* Ba2SeS [P4/mmm]: DFT-HSE06 unit cell volume 139.0 Å³, number of formula units Z 1
* hexagonal Mo3Ir3Ge2Si [P-6, #174]: DFT-PBEsol conventional cell volume 131.4 Å³, number of atoms in the cell 9
* calcite-type NiCO3: DFT-PBEsol cell volume V (hexagonal axes, 30 atoms) 262.8 Å³, volume per atom 8.760 Å³
* tetragonal BaCu5GaP2 [P4/mmm, #123]: DFT-r2SCAN volume of the conventional unit cell (Z = 1) 146.2 Å³, volume per atom 16.24 Å³
* RhAg4 [I4/m]: HISS unit cell volume 167.0 Å³, number of formula units Z 2
* orthorhombic ErAlO3 [Pnma, #62]: DFT-r2SCAN unit-cell volume 199.8 Å³, number of atoms in the cell 20
* triclinic Ba3Sr2Sc4NbO13 [P-1, #2]: DFT-r2SCAN unit cell volume (Z = 1) 342.9 Å³
* monoclinic Pb2SiO4 [P2_1/c, #14]: B3LYP unit cell volume (Z = 4) 465.1 Å³
* orthorhombic In3BiS2SeTe3 [Imm2, #44]: MACE-MPA-0 (machine-learned potential) unit cell volume (20 atoms) 567.9 Å³, volume per atom 28.39 Å³
* orthorhombic ZnMoTeO6 [P2_12_12, #18]: r2SCAN+rVV10 volume of the conventional unit cell (18 atoms) 231.8 Å³
* β-Li3TaO4 [C2/c, #15]: r2SCAN+rVV10 unit cell volume 588.2 Å³, number of formula units Z 8
* tetragonal InGaTe2 [P4/mmm, #123]: DFT-r2SCAN unit cell volume 111.8 Å³, number of formula units Z 1
* orthorhombic Zn3AlSb3 [Pmn2_1, #31]: r2SCAN+rVV10 cell volume (14 atoms) 357.1 Å³
* tetragonal RbCuFeTe2 [I-4m2, #119]: DFT-r2SCAN (remark: not the ground state; doubtful: the run may have ended in a false, metastable or unconverged electronic or spin state) conventional cell volume (Z = 2) 277.1 Å³
* cubic Mn3IrSi [P2_13, #198]: PET-OMat-S (machine-learned potential) cell volume (Z = 4) 265.8 Å³, volume per atom 13.29 Å³
* tetragonal In3P2N [I-4m2, #119]: TM unit cell volume 260.4 Å³, number of formula units Z 2, volume per atom 21.70 Å³